Calculated properties

## DyHO2 [P21/m, No. 11]
DFT (PBEsol) results
conventional cell volume (8 atoms): 86.58 Å³
volume per atom: 10.82 Å³

## SnC5 [P3m1]
r2SCAN meta-GGA results
conventional cell volume: 52.04 Å³
number of formula units Z: 1